Simulation summary

Q: What does r²SCAN give for Ta5N3 (Cm)?
A: The ΔH_f is -1.06 eV per atom.

Q: What does HSE give for a germanium-on-aluminum substitution in a-AlN (remark: this method failed its lab check in oxides; a learned potential made the glass)?
A: The std. dev. of the +1/0 charge transition level (above VBM, over sites) is 0.51 eV, the std. dev. of the 0/-1 charge transition level (above VBM, over sites) is 0.68 eV and the std. dev. of the +1/-1 charge transition level (above VBM, over sites) is 0.53 eV.

Task: estimate the r2SCAN+rVV10 with HSE06 band edges result for an arsenic-on-selenium substitution in In2Se3 (Imm2, no. 44) (defect at 4d (0, 0.35, 0.21), synthesis conditions under which it forms most readily).
Answer: E_f(q = 0, E_F = E_VBM) 1.13 eV and E_f(q = -1, E_F = E_VBM) 1.23 eV

Task: estimate the N12 result for the (100) facet of AlGa3Ba (I4mm, no. 107) (13.6 Å thick film) (remark: doubtful: it includes the strain energy of another functional's geometry).
Answer: γ_surf 0.83 J m⁻²

Task: estimate the GGA-PBEsol result for Al4Ag (R-3m, no. 166) (-2.4% uniaxial strain parallel to [1-100]).
Answer: N(E) within ~0.2 eV of E_F 0.323 states/eV per atom, strain energy E_s 2.115 meV per atom and stress along the uniaxial loading direction (positive for tension) -2.162 GPa

Q: What does r2SCAN+rVV10 give for a-Si36.7B4.1O19N40.3 (remark: a learned potential made the glass)?
A: The harmonic c_V at 500 K is 0.979 J/g·K and the harmonic c_V at 600 K is 1.05 J/g·K.

Q: What does r²SCAN give for PtAu (P-3m1)?
A: The theoretical fundamental gap including spin–orbit effects is 0.00 eV.
As measured, Au0.5Pt0.5 (alloy) has a band gap of 0 eV (metallic, no gap).

Q: What does PET-MAD-S 1.6 (machine-learned potential) give for In2Pt2B (Immm, no. 71)?
A: The minimum optical phonon frequency ω_min at the Γ point (imaginary modes negative) is 62.54 1/cm.